Within DFT-r2SCAN, tetragonal CoGaNi6 (P4/mmm, #123) is found to have a unit-cell volume of 86.88 Å³ and a number of atoms in the cell of 8.
Within DFT-PBEsol, tetragonal AgAl2NaSe4 (I-4, #82) is found to have a unit-cell volume of 401.9 Å³, a number of formula units Z of 2 and a volume per atom of 25.12 Å³.
Within PET-OMat-S (machine-learned potential), Au3Sb4Sn2 (P-3m1) is found to have a unit-cell volume (Z = 1) of 240.5 Å³.
ScZrON (P4/mmm) was studied in DFT-r2SCAN, where its unit-cell volume equals 46.36 Å³ and its number of atoms in the cell equals 4.
Within DFT-r2SCAN, SrTiO3 (R-3c) is found to have a unit-cell volume (hexagonal axes, 30 atoms) of 357.6 Å³.
Within DFT-PBE, MgCdS2 (R-3m) is found to have a unit-cell volume (hexagonal axes) of 232.4 Å³, a number of formula units Z of 3 and a volume per atom of 19.36 Å³.
hexagonal Mo3N6Zr (P63/mcm, #193) was studied in DFT-r2SCAN, where its unit-cell volume equals 235.8 Å³, its number of formula units Z equals 2 and its volume per atom equals 11.79 Å³.
tetragonal F7FeFr2 (I4/mmm, #139) was studied in r2SCAN+U, where its unit-cell volume (20 atoms) equals 380.8 Å³ and its volume per atom equals 19.04 Å³.
cubic Cd2InPd (F-43m, #216) was studied in DFT-r2SCAN (remark: doubtful), where its unit-cell volume equals 308.2 Å³ and its number of formula units Z equals 4.
orthorhombic Ag3AsS4 (Pmn21, #31) was studied in r2SCAN+D4, where its unit-cell volume equals 350.8 Å³ and its number of atoms in the cell equals 16.
rhombohedral CaCu4P2 (R-3m, #166) was studied in DFT-r2SCAN, where its unit-cell volume (hexagonal axes) equals 309.9 Å³, its number of atoms in the cell equals 21 and its volume per atom equals 14.76 Å³.
rhombohedral ErKS2 (R-3m, #166) was studied in r2SCAN+rVV10, where its unit-cell volume (hexagonal axes, Z = 3) equals 298.3 Å³.
rhombohedral GaIn2N4Sc (R-3m, #166) was studied in PET-OMAD-S (machine-learned potential), where its unit-cell volume (hexagonal axes, 24 atoms) equals 274.4 Å³ and its volume per atom equals 11.43 Å³.
β-quartz O2Si was studied in Vashishta (force field), where its unit-cell volume equals 119.9 Å³ and its number of atoms in the cell equals 9.
GaSbSe2Te (P3m1) was studied in rev-vdW-DF2, where its unit-cell volume (Z = 1) equals 131.0 Å³.
Within DFT-PBEsol, orthorhombic CrMoO6 (Amm2, #38) is found to have a unit-cell volume (Z = 2) of 220.1 Å³.
monoclinic Ca8CsGa9O42Si6Ta2W (C2, #5) was studied in r2SCANh, where its unit-cell volume (Z = 2) equals 1735 Å³ and its volume per atom equals 12.57 Å³.
monoclinic Cu5InPt6 (P2/m, #10) was studied in DFT-r2SCAN, where its unit-cell volume (12 atoms) equals 169.4 Å³.
Within DFT-r2SCAN, orthorhombic Ca3La2Sb9Th4 (Immm, #71) is found to have a unit-cell volume (Z = 2) of 1200 Å³.
Within PET-OMat-S (machine-learned potential), orthorhombic FeGa2 (Fddd, #70) is found to have a unit-cell volume (24 atoms) of 325.5 Å³.
Y5ScAsS5 (P1) was studied in DFT-PBEsol, where its unit-cell volume equals 244.6 Å³, its number of atoms in the cell equals 12 and its volume per atom equals 20.38 Å³.
Within SOGGA, VMoMnGe (F-43m) (remark: not the ground state) is found to have a unit-cell volume (16 atoms) of 207.3 Å³.
Within r2SCAN+SOC, hexagonal Al3IrNb2 (P63/mmc, #194) is found to have a unit-cell volume (12 atoms) of 185.3 Å³ and a volume per atom of 15.44 Å³.
Within PBE+D3(BJ), hexagonal ClTeY (P63mc, #186) is found to have a unit-cell volume (Z = 2) of 181.6 Å³ and a volume per atom of 30.27 Å³.
Within r2SCAN+rVV10, PtTeCl (P42/mmc) is found to have a unit-cell volume (12 atoms) of 308.3 Å³ and a volume per atom of 25.69 Å³.
Within DFT-PBEsol, Mn3CuO4 (Fmmm) is found to have a unit-cell volume of 349.7 Å³, a number of formula units Z of 4 and a volume per atom of 10.93 Å³.
CuCoPdS4 (Imma) was studied in DFT-r2SCAN, where its unit-cell volume equals 455.6 Å³ and its number of atoms in the cell equals 28.
Within TPSS, CsCl-type AuTi is found to have a unit-cell volume of 34.36 Å³, a number of atoms in the cell of 2 and a volume per atom of 17.18 Å³.
orthorhombic MgO3Zn2 (Cmc21, #36) was studied in rigid-ion Morse (force field), where its unit-cell volume equals 282.6 Å³ and its number of atoms in the cell equals 24.
Within DFT-PBEsol, cubic CaMgO8Rh4 (F-43m, #216) is found to have a unit-cell volume of 667.6 Å³ and a number of formula units Z of 4.
tetragonal AlW (I41/amd, #141) was studied in MS1, where its unit-cell volume (8 atoms) equals 119.8 Å³.
hexagonal InS2Ta (P63/mmc, #194) was studied in DFT-r2SCAN, where its unit-cell volume (8 atoms) equals 167.4 Å³.